At the DFT-r2SCAN level, La₂Ni₁₆Al (R3m, #160) shows a main component Vzz of the EFG tensor at Al of 0.11 ×10²¹ V/m², a ηQ(Al) of 0.00, an Al NQCC (absolute value) of 0.401 MHz and a highest pure quadrupole resonance frequency of aluminum of 0.120 MHz. According to DFT-r2SCAN, Cs₂AgPbF₆ (Fm3̄m, #225) has a main component Vzz of the EFG tensor at Cs of 0.00 ×10²¹ V/m², a main component Vzz of the EFG tensor at F of 10.1 ×10²¹ V/m² and a ηQ(F) of 0.00. At the DFT-r2SCAN level, CoRh₂Te₂ (Ibam, #72) shows a main component Vzz of the EFG tensor at Co of 5.40 ×10²¹ V/m², a ηQ(Co) of 0.65, a Co NQCC (absolute value) of 54.9 MHz, a highest pure quadrupole resonance frequency of cobalt of 11.2 MHz, a main component Vzz of the EFG tensor at Rh of 5.90 ×10²¹ V/m² and a ηQ(Rh) of 0.43. At the DFT-r2SCAN level, HfFeCoB2 (I-4m2) shows a main component Vzz of the EFG tensor at Co of 3.79 ×10²¹ V/m², a ηQ(Co) of 0.00, a Co NQCC (absolute value) of 38.5 MHz, a highest pure quadrupole resonance frequency of cobalt of 8.25 MHz, a main component Vzz of the EFG tensor at B of -0.20 ×10²¹ V/m² and a ηQ(B) of 0.81. According to DFT-r2SCAN, BaScZn₂ (P4/mmm, #123) has a main component Vzz of the EFG tensor at Ba of -17.4 ×10²¹ V/m², a ηQ(Ba) of 0.00, a Ba NQCC (absolute value) of 99.3 MHz, a highest pure quadrupole resonance frequency of barium of 49.7 MHz, a main component Vzz of the EFG tensor at Sc of 3.56 ×10²¹ V/m² and a ηQ(Sc) of 0.00. According to DFT-r2SCAN, Au3Sn2Bi (P21/m) has a main component Vzz of the EFG tensor at Bi of -6.19 ×10²¹ V/m², a ηQ(Bi) of 0.56, a Bi NQCC (absolute value) of 63.2 MHz and a highest pure quadrupole resonance frequency of bismuth of 10.3 MHz. At the r²SCAN+rVV10 level, AuAlTe₂ (Ibam, #72) shows a main component Vzz of the EFG tensor at Al of 0.39 ×10²¹ V/m², a ηQ(Al) of 0.35, an Al NQCC (absolute value) of 1.39 MHz, a highest pure quadrupole resonance frequency of aluminum of 0.409 MHz, a main component Vzz of the EFG tensor at Te of -10.5 ×10²¹ V/m² and a ηQ(Te) of 0.96. At the DFT-r2SCAN level, Sr₄Sn₂N (I4₁/amd, #141) shows a main component Vzz of the EFG tensor at Sn of -25.3 ×10²¹ V/m², a ηQ(Sn) of 0.03, a main component Vzz of the EFG tensor at N of -0.27 ×10²¹ V/m², a ηQ(N) of 0.00, a N NQCC (absolute value) of 0.135 MHz and a highest pure quadrupole resonance frequency of nitrogen of 0.101 MHz. According to DFT-r2SCAN, Sc3Mg2Cu (P4/mmm) has a main component Vzz of the EFG tensor at Mg of -0.77 ×10²¹ V/m², a ηQ(Mg) of 0.00, a Mg NQCC (absolute value) of 3.69 MHz, a highest pure quadrupole resonance frequency of magnesium of 1.11 MHz, a main component Vzz of the EFG tensor at Cu of 0.50 ×10²¹ V/m² and a ηQ(Cu) of 0.00. At the r²SCAN+rVV10 level, Cs₂CuCdBr₅ (Cmc2₁, #36) shows a main component Vzz of the EFG tensor at Cu of 3.48 ×10²¹ V/m², a ηQ(Cu) of 0.56, a Cu NQCC (absolute value) of 18.5 MHz, a highest pure quadrupole resonance frequency of copper of 9.72 MHz, a main component Vzz of the EFG tensor at Cd of -6.48 ×10²¹ V/m² and a ηQ(Cd) of 0.57. According to DFT-r2SCAN, Ca4Ta2O9 (Pbcn) has a main component Vzz of the EFG tensor at Ta of 14.0 ×10²¹ V/m², a ηQ(Ta) of 0.43, a Ta NQCC (absolute value) of 1072 MHz and a highest pure quadrupole resonance frequency of tantalum of 225 MHz. According to r²SCAN+rVV10, La6CSe5 (C2/m) has a main component Vzz of the EFG tensor at C of 0.12 ×10²¹ V/m² and a ηQ(C) of 0.27. At the DFT-r2SCAN level, Sr₅Ag₂Ga (I4/mcm, #140) shows a main component Vzz of the EFG tensor at Ag of -5.31 ×10²¹ V/m² and a ηQ(Ag) of 0.62. At the DFT-r2SCAN level, Ba₈PtAg₂Au (P2/m, #10) shows a main component Vzz of the EFG tensor at Ag of -1.85 ×10²¹ V/m² and a ηQ(Ag) of 0.73. At the DFT-r2SCAN level, SiO₂ (Pnnm, #58) shows a main component Vzz of the EFG tensor at Si of -0.49 ×10²¹ V/m² and a ηQ(Si) of 0.95. According to DFT-r2SCAN, PdAuZn5 (P4/mmm) has a main component Vzz of the EFG tensor at Pd of -0.46 ×10²¹ V/m², a ηQ(Pd) of 0.00, a Pd NQCC (absolute value) of 7.28 MHz and a highest pure quadrupole resonance frequency of palladium of 2.18 MHz. According to r²SCAN+rVV10, C₁₂H₈ClNO₂S₂ (P1̄, #2) has a main component Vzz of the EFG tensor at N of -2.23 ×10²¹ V/m², a ηQ(N) of 0.42, a N NQCC (absolute value) of 1.10 MHz, a highest pure quadrupole resonance frequency of nitrogen of 0.943 MHz, a main component Vzz of the EFG tensor at Cl of 34.3 ×10²¹ V/m² and a ηQ(Cl) of 0.10. At the DFT-r2SCAN level, Y₄HfCo₅ (P4/mmm, #123) shows a main component Vzz of the EFG tensor at Hf of 18.6 ×10²¹ V/m², a ηQ(Hf) of 0.00, a Hf NQCC (absolute value) of 1515 MHz and a highest pure quadrupole resonance frequency of hafnium of 325 MHz. At the r²SCAN+rVV10 level, LaBi3Se6 (P21/m) shows a main component Vzz of the EFG tensor at La of -3.73 ×10²¹ V/m², a ηQ(La) of 0.45, a La NQCC (absolute value) of 18.6 MHz and a highest pure quadrupole resonance frequency of lanthanum of 3.89 MHz. According to DFT-r2SCAN, Cd3ZnF8 (Pm-3m) has a main component Vzz of the EFG tensor at Cd of 2.14 ×10²¹ V/m², a ηQ(Cd) of 0.00, a main component Vzz of the EFG tensor at Zn of 0.00 ×10²¹ V/m², a main component Vzz of the EFG tensor at F of 1.69 ×10²¹ V/m² and a ηQ(F) of 0.00. At the DFT-r2SCAN level, Hf₃Pd₂Zn₄ (C2/m, #12) shows a main component Vzz of the EFG tensor at Pd of 11.5 ×10²¹ V/m², a ηQ(Pd) of 0.02, a Pd NQCC (absolute value) of 183 MHz and a highest pure quadrupole resonance frequency of palladium of 54.9 MHz. At the DFT-r2SCAN level, TaFeP (Pnma, #62) shows a main component Vzz of the EFG tensor at P of 1.28 ×10²¹ V/m² and a ηQ(P) of 0.71. At the DFT-r2SCAN level, Rb₄Mg₂PbSn (Amm2, #38) shows a main component Vzz of the EFG tensor at Sn of 2.54 ×10²¹ V/m² and a ηQ(Sn) of 0.87. At the DFT-r2SCAN level, NbRhPtZn (I4̄m2, #119) shows a main component Vzz of the EFG tensor at Zn of 0.88 ×10²¹ V/m², a ηQ(Zn) of 0.00, a Zn NQCC (absolute value) of 2.58 MHz and a highest pure quadrupole resonance frequency of zinc of 0.774 MHz.